DFT results

CsNaPd4Ge4 in Pmc21 by r2SCAN -> unit cell volume 454.0 Å³, number of formula units Z 2
monoclinic Ir₆MnTi₅ in P2/m by MACE-MPA-0 (machine-learned potential) (remark: not the ground state) -> unit cell volume 177.5 Å³, number of atoms in the cell 12
cubic BiTa₃K₄O₁₂ in Im-3m by MACE-MPA-0 (machine-learned potential) -> unit cell volume 545.9 Å³, number of atoms in the cell 40
orthorhombic PtPdBa in Imma by r2SCAN -> unit cell volume 256.2 Å³, number of atoms in the cell 12
monoclinic Zn₅HgSTe₃Se₂ in Pm by PBEsol -> unit cell volume (Z = 1) 305.0 Å³, volume per atom 25.42 Å³
tetragonal NbTaTiC₃ in I4mm by r2SCAN -> unit cell volume (Z = 2) 131.5 Å³
orthorhombic Sc₂O₃ in Pbcn by LDA -> unit cell volume 216.6 Å³, number of atoms in the cell 20, volume per atom 10.83 Å³
ZnSe in P42/mnm by PBEsol -> unit cell volume (Z = 4) 188.9 Å³
tetragonal ZnHg₂MgS₄ in I-42m by PET-OMAD-S (machine-learned potential) -> unit cell volume (16 atoms) 366.5 Å³, volume per atom 22.91 Å³
tetragonal Rh₂PrGe₂ in I4/mmm by r2SCAN -> unit cell volume 182.8 Å³, number of formula units Z 2, volume per atom 18.28 Å³
rhombohedral TiAg₃F₇ in R3m by PET-MAD-S 1.6+D3(BJ) (machine-learned potential) -> unit cell volume (hexagonal axes) 426.5 Å³, number of atoms in the cell 33
monoclinic ThK₂I₅Br in Cm by rVV10 -> unit cell volume 823.0 Å³, number of formula units Z 2, volume per atom 45.72 Å³
orthorhombic In₉Au₄Ca₁₁ in Cmmm by r2SCAN -> unit cell volume 1260 Å³, number of atoms in the cell 48
4H-GaP by r²SCAN+rVV10 -> unit cell volume 160.6 Å³, number of atoms in the cell 8
trigonal Pt₂ZrVS₈ in P3m1 by r²SCAN+D3(BJ) -> unit cell volume 231.5 Å³, number of formula units Z 1
La2Pt8NiPd in P-6m2 by MACE-MPA-0 (machine-learned potential) -> unit cell volume (Z = 1) 223.9 Å³, volume per atom 18.66 Å³
hexagonal Al₅Co₃Ru₂ in P-6m2 by PBE -> unit cell volume 137.3 Å³, number of formula units Z 1, volume per atom 13.73 Å³
trigonal MoAgCsCl₆ in P312 by r²SCAN+U+rVV10 -> unit cell volume 294.3 Å³, number of formula units Z 1, volume per atom 32.70 Å³
rhombohedral Al₂Be₃Si₅C₈ in R3m by r2SCAN -> unit cell volume (hexagonal axes, 54 atoms) 521.6 Å³
cubic Cu₄Co₈Nb₃Hf in Pm-3m by SevenNet-l3i5 (machine-learned potential) -> unit cell volume (Z = 1) 203.2 Å³
monoclinic Ga₄InP₂N₂Sb in Cm by PBEsol -> unit cell volume (20 atoms) 368.0 Å³
rhombohedral Mg₄Cd₃S₄Se₃ in R3m by PBEsol -> unit cell volume (hexagonal axes) 1048 Å³, number of atoms in the cell 42
GaScAl2B2N6 in Cm by PBE -> unit cell volume 253.1 Å³, number of atoms in the cell 24, volume per atom 10.55 Å³
H4NI in P4/nmm by r²SCAN+D3(BJ) -> unit cell volume 158.5 Å³, number of formula units Z 2, volume per atom 13.21 Å³
tetragonal GaIn₅As₆ in P-4m2 by LDA -> unit cell volume (Z = 1) 316.6 Å³
monoclinic InSeI in C2/m by SevenNet-l3i5+D3(BJ) (machine-learned potential) (remark: doubtful: it relaxed to a cell whose proportions differ from the given one's by over 8%) -> unit cell volume 412.6 Å³, number of atoms in the cell 12
triclinic SnIn₂Si₃O₁₁ in P1 by r²SCAN+rVV10 -> unit cell volume 236.6 Å³, number of atoms in the cell 17
GeBiSbSe4 in Pm by rev-vdW-DF2 -> unit cell volume 373.2 Å³, number of atoms in the cell 14
GdNi4In in F-43m by r2SCAN -> unit cell volume 345.2 Å³, number of formula units Z 4, volume per atom 14.38 Å³
tetragonal NbTe₄ in P4/mcc by PET-OMat-S (machine-learned potential) -> unit cell volume (Z = 2) 299.6 Å³
monoclinic VTaP₂O₁₀ in Cm by PBEsol -> unit cell volume 343.3 Å³, number of formula units Z 2
trigonal In₂AsSb in P3m1 by PET-OMAD-S (machine-learned potential) -> unit cell volume 125.5 Å³, number of atoms in the cell 4, volume per atom 31.38 Å³